When YbMnO₄ (I4₁/amd) is calculated with r2SCAN+U, the resistivity times mean free path along worst axis is 466 ×10⁻¹⁶ Ω m² and the spin polarisation of current is 100 %. When ordered Mg₀.₂Zn₀.₈S (I4̄) (ion: Mn2+, site: Zn) is calculated with r2SCAN+U, scaled to measurement, the energy of Mn²⁺'s emission from r2SCAN+U is 2.216 eV. When the (101̄0) surface of La₃Rh₂AgIn₃ (P6̄2m) (6.5 Å film) is calculated with DFT (PBEsol) (remark: doubtful), the density of states within about 0.2 eV of the Fermi level is 0.713 states/eV per atom. We ran r2SCAN meta-GGA on Ba₃Sr₇Ca₂ (P2/m) and found that its volume is 57.7 Å³ per atom. We ran r2SCAN+rVV10 on amorphous C43Si36H21 at 2.476 g/cm³ (remark: a learned potential made the glass; this method failed its lab check; its conductivities tend to be low) and found that its Allen-Feldman thermal conductivity at 300 K is 1.14 W/(m K) and its thermal diffusivity at 300 K is 0.569 mm²/s. When ZnO (R3m) is calculated with r2SCAN meta-GGA, the mean longitudinal polar phonon is 70 meV. We ran r2SCAN meta-GGA on the (100) surface of SrAu₂ZnGa (I4̄m2) (6.4 Å film) and found that its surface energy is 0.88 J/m². When GaAl3N2Sb2 (P3m1) is calculated with r2SCAN meta-GGA, the lowest optical phonon at the zone centre (negative if imaginary) is -36.32 cm⁻¹.